1. Ba4TeSeS2 (space group P2/m): r²SCAN+rVV10 and r²SCAN strongest infrared line 151 cm-1, strongest infrared line's intensity 424 km/mol, total infrared intensity 2225 km/mol, highest polar longitudinal frequency 231 cm-1